First-principles data

SrCa2Ga3 (Cmmm) was studied in DFT-r2SCAN, where its shear modulus equals 24.8 GPa, its Young's modulus equals 61.2 GPa, its Poisson ratio equals 0.24, its density equals 4.02 g/cm³, its hydrostatic bulk modulus equals 38.5 GPa and its universal anisotropy index equals 1.9. Within DFT-r2SCAN, Co6PdPt (Fm-3m) is found to have a shear modulus of 76 GPa and a Young's modulus of 204 GPa. IrAgZn4 (C2/m) was studied in DFT-r2SCAN, where its shear modulus equals 36.9 GPa, its Young's modulus equals 101 GPa, its Poisson ratio equals 0.37, its density equals 10.8 g/cm³, its hydrostatic bulk modulus equals 125 GPa and its universal anisotropy index equals 4.4. Within DFT-r2SCAN, silver copper selenide (C2/m) is found to have a shear modulus of 15.1 GPa, a Young's modulus of 39.2 GPa, a Poisson ratio of 0.30, a density of 6.93 g/cm³, a hydrostatic bulk modulus of 25.0 GPa and a universal anisotropy index of 3.3. In the lab, AgCuSe (eucairite) shows a density of 7.5 g/cm³. Within DFT-r2SCAN, Sr4HfTiO8 (P4/mbm) is found to have a shear modulus of 72 GPa and a Young's modulus of 182 GPa. Within DFT-r2SCAN, Li3Be2(PO4)F4 (I-4) is found to have a shear modulus of 32 GPa and a Young's modulus of 80 GPa. Within r2SCAN+rVV10, BiInSi2Te6 (P312) is found to have a shear modulus of 14 GPa and a Young's modulus of 35 GPa. NbRh2Ir (P4/mmm) was studied in DFT-r2SCAN, where its shear modulus equals 178 GPa, its Young's modulus equals 446 GPa, its Poisson ratio equals 0.25, its density equals 14 g/cm³, its hydrostatic bulk modulus equals 295 GPa and its universal anisotropy index equals 0.28. Pt2Au3 (R-3m) was studied in DFT-r2SCAN, where its shear modulus equals 38 GPa and its Young's modulus equals 106 GPa. Within DFT-r2SCAN, La2Ag3Al (Cm) is found to have a shear modulus of 18.9 GPa, a Young's modulus of 51.5 GPa, a Poisson ratio of 0.36, a density of 7.18 g/cm³, a hydrostatic bulk modulus of 61.3 GPa and a universal anisotropy index of 0.43. Within DFT-r2SCAN, CuAu3Ga3AlTe8 (P-4) is found to have a shear modulus of 22 GPa and a Young's modulus of 59 GPa. Within DFT-r2SCAN, InNbS2 (P6_3/mmc) is found to have a shear modulus of 28.2 GPa, a Young's modulus of 72.3 GPa, a Poisson ratio of 0.28, a density of 5.40 g/cm³, a hydrostatic bulk modulus of 54.6 GPa and a universal anisotropy index of 3.4.